## Pd2Bi (I4/mmm)
r2SCAN results
cell volume: 111.5 Å³
number of formula units Z: 2

## In3Al2As4Sb (Cm, No. 8)
PET-OMat-S (machine-learned potential) results
unit-cell volume: 566.5 Å³
number of formula units Z: 2

## CaPt2B (P6222, No. 180)
r2SCAN results
volume of the conventional unit cell: 194.9 Å³
number of atoms in the cell: 12

## cubic Laves phase HfV2
WC results
unit-cell volume (Z = 8): 379.8 Å³

## SnGe3Si6 (R3m, No. 160)
GFN1-xTB (tight binding) results
cell volume (hexagonal axes, 30 atoms): 706.4 Å³

## NaInBr4 (P3m1, No. 156)
PBE+D3(BJ) results
unit cell volume (6 atoms): 165.5 Å³

## Ba2PN3 (Cmce, No. 64)
r²SCAN+rVV10 results
cell volume (Z = 8): 792.5 Å³

## TaMoN (P4/nmm, No. 129)
PET-OMat-S (machine-learned potential) results
unit cell volume: 75.17 Å³
number of atoms in the cell: 6

## cubic perovskite SrTiO3
LDA+U results
cell volume: 57.81 Å³
number of atoms in the cell: 5

## LiRhTiO4 (Pmc21, No. 26)
LDA results
unit cell volume: 138.2 Å³
number of atoms in the cell: 14
volume per atom: 9.870 Å³

## NaCl-type RaO
r2SCAN results
volume of the unit cell: 188.2 Å³
number of atoms in the cell: 8

## CaFe2O4 (Cmcm, No. 63)
r²SCAN+U results
unit cell volume (Z = 4): 299.9 Å³

## Ag2IBr (Imm2)
PBE+D3 results
volume of the unit cell: 844.6 Å³
number of formula units Z: 8

## RbLiCuF6 (Imma, No. 74)
r2SCAN results
volume of the conventional unit cell: 494.6 Å³
number of formula units Z: 4

## Ga4PAs3 (P3m1, No. 156)
PBE results
unit-cell volume: 186.3 Å³
number of atoms in the cell: 8

## GaSbS3 (Pnma, No. 62)
r²SCAN+rVV10 results
volume of the unit cell: 454.6 Å³
number of atoms in the cell: 20